Computed values

GGA-PBEsol predicts that MgHgS2 in I-42d has a cell volume V of 382.4 Å³ and a number of formula units Z of 4.

r²SCAN predicts that vacancy-ordered double perovskite Rb2PtBr6 in Fm-3m has a cell volume V (Z = 4) of 1165 Å³.

r²SCAN predicts that Ba2La6Sb7 in Fm-3m has a conventional cell volume of 2363 Å³ and a number of atoms in the cell of 60.

r²SCAN predicts that RaSrHfO4 in C2/m has a unit cell volume of 461.7 Å³, a number of atoms in the cell of 28 and a volume per atom of 16.49 Å³.

SevenNet-l3i5 (machine-learned potential) predicts that Pb5STe4 in C2/m has a volume of the conventional unit cell of 670.9 Å³ and a number of formula units Z of 2.

r2SCAN+D3(BJ) predicts that Ga2Te5 in Cmc2_1 has a cell volume of 905.2 Å³ and a number of atoms in the cell of 28.

RPBE predicts that Ta3MoC2 in P3m1 has a volume of the unit cell of 82.83 Å³ and a number of formula units Z of 1.

PBE0 predicts that Ba3Si6O6(CN2)3N4 in P3 has a unit cell volume of 429.2 Å³ and a number of atoms in the cell of 28.